The point defect Cl_O in C18H32CdN6O8 in C2 (4c lattice site at (0.07, 0.29, 0.31) in reduced coordinates) was studied in DD-RSH-CAM, where its transition level above valence band (+1/0) equals 4.95 eV, its transition level below conduction band (+1/0) equals 4.14 eV, its transition level above valence band (0/-1) equals 6.31 eV and its transition level below conduction band (0/-1) equals 2.78 eV.
Within HSE06, the point defect Si_N in Be2PN3 in Cmc2_1 (Wyckoff position 4a (0, 0.35, 0.86)) (remark: further charges may be stable) is found to have a transition level above valence band (+3/+1) of 2.28 eV, a transition level below conduction band (+3/+1) of 4.05 eV, a transition level above valence band (+1/0) of 2.34 eV, a transition level below conduction band (+1/0) of 3.99 eV, a transition level above valence band (0/-1) of 3.60 eV and a transition level below conduction band (0/-1) of 2.73 eV.
Within r2SCAN, the (V_O–Mg_Hf) defect complex in ZrHfO4 in Pc (alloy with ordered site occupancy) (remark: the host may rearrange around Mg_Hf–v_O(+2); a lower state of Mg_Hf–v_O(+2) may be missing) is found to have a transition level above valence band (+2/0) of 0.17 eV.
The point defect Yb_Al in amorphous Al50N50 (arithmetic mean over sites) was studied in HSE06 (remark: this method failed its lab check in oxides; a learned potential made the glass), where its transition level above valence band (0/-1) equals 2.94 eV and its transition level below conduction band (0/-1) equals 0.57 eV.
Within DD-RSH-CAM, the point defect V_Te in BeZnTe2 in Pmn2_1 (Wyckoff position 2a (0, 0.86, 0.23)) (remark: further charges may be stable) is found to have a transition level above valence band (+2/0) of 0.90 eV, a transition level below conduction band (+2/0) of 1.97 eV, a transition level above valence band (0/-2) of 1.91 eV and a transition level below conduction band (0/-2) of 0.96 eV.
Within DD-RSH-CAM, the point defect S_P in Mg3Si6P8 in P4_332 (Wyckoff position 24e at (0.11, 0.14, 0.38)) is found to have a transition level above valence band (+1/-1) of 2.13 eV and a transition level below conduction band (+1/-1) of 0.71 eV.
Within HSE06, the point defect Ga_i in Ga2BaSe4 in Cccm (remark: further charges may be stable) is found to have a transition level above valence band (+1/0) of 2.75 eV and a transition level below conduction band (+1/0) of 0.06 eV.
Within HSE06, the point defect N_Se in MgCu2SiSeS3 in Cm (remark: further charges may be stable) is found to have a transition level above valence band (0/-1) of 0.47 eV and a transition level below conduction band (0/-1) of 2.22 eV.